Computed values

According to r2SCAN, Pd5SbAs (P4/mmm) has a worst-axis ρ_0λ of 14.2 ×10⁻¹⁶ Ω m².